Simulation summary

[PBEsol] Sr3Pd8Au (C2/m), neutral Sr vacancy (20-fold site), 36-atom cell, from the pure elements: defect formation energy = 4.20 eV
[PBEsol] Pb7STe6 (P-1, #2), neutral Pb on the Te site (Pb_{Te}) (site 2 of 3), 28-atom cell, chemical potentials of the pure elements: defect formation energy = 2.14 eV
[PBEsol] VHfS2Se2, neutral Hf vacancy defect (Va_{Hf}) in a sheet, 36-atom cell, chemical potentials of the pure elements: defect formation energy = 5.83 eV
[PBEsol] ordered Ga0.5Al0.5As0.25Sb0.75 (P3m1, #156), neutral Ga on the Al site (Ga_{Al}) (site 2 of 2), 32-atom cell, chemical potentials of the pure elements: defect formation energy = 0.01 eV
[MACE-MPA-0 (machine-learned potential)] SnGaPt4 (P4/mmm, #123), neutral Pt on the Sn site (Pt_{Sn}), 24-atom cell, chemical potentials of the pure elements: defect formation energy = 2.14 eV
[SevenNet-l3i5 (machine-learned potential)] IrMgO4 (P21/c, #14), neutral O interstitial (O_{i}), 24-atom cell, chemical potentials of the pure elements: defect formation energy = 1.65 eV
[HSE06] AlZr2Mg (P4/mmm, #123), neutral Al on the Mg site (Al_{Mg}), 36-atom cell, chemical potentials of the pure elements (remark: doubtful: it includes the strain energy of another functional's geometry): defect formation energy = -0.76 eV
[r2SCAN] Zr4N3 (C2/m, #12), neutral N vacancy defect (Vac_{N}), at the N-rich extreme: defect formation energy = 3.97 eV
[r²SCAN+D3(BJ)-ATM] copper mercury iodide (P-42m, #111), neutral I vacancy defect (Vac_{I}), 28-atom cell, chemical potentials of the pure elements: defect formation energy = 1.84 eV
[r²SCAN+rVV10] InSc3O2 (Pmmn, #59), neutral O vacancy defect (Vac_{O}), 24-atom cell, chemical potentials of the pure elements: defect formation energy = 6.56 eV
[PBEsol] Ti2PbCaO6 (Amm2, #38), neutral Ti vacancy defect (Vac_{Ti}), 30-atom cell, chemical potentials of the pure elements: defect formation energy = 12.75 eV
[r2SCAN] B2 RhSc (Pm-3m, #221), neutral Sc vacancy defect (Vac_{Sc}), at the Sc-rich extreme: defect formation energy = 3.40 eV
[AM05] RbKI2O6 (Pm), neutral O vacancy (1-fold site), 30-atom cell, from the pure elements (remark: doubtful: it includes the strain energy of another functional's geometry): defect formation energy = 0.80 eV
[PBEsol] Hf2Pt9Bi (P4/mmm), neutral Pt-on-Hf antisite, 24-atom cell, from the pure elements: defect formation energy = 4.34 eV
[HSE06] BiTeO4 (Cc, #9), neutral Bi on the Te site (Bi_{Te}) (6-fold site), 24-atom cell, chemical potentials of the pure elements (remark: doubtful: it includes the strain energy of another functional's geometry): defect formation energy = 3.11 eV
[r²SCAN+U] NiCr2O4 (Ima2), neutral Ni vacancy, Ni-rich: defect formation energy = 3.34 eV